First-principles data

As4 Ge1 S7 (P-3m1, #164) | r²SCAN+rVV10 | crystallographic density Dx: 4.103 g cm⁻³ | average nearest-neighbor distance: 2.540 Å | cell parameter a: 3.634 Å | c: 21.12 Å | average distance from the As site to its 6 nearest neighbors: 2.591 Å
amorphous Al2O3-Nb2O5 (27 mol% Nb2O5, balance Al2O3) | r²SCAN+rVV10 (remark: a learned potential made the glass; this method failed its lab check; its conductivities tend to be low) | Allen-Feldman thermal conductivity at 300 K: 1.14 W/(m K) | thermal diffusivity α at 300 K: 0.472 mm²/s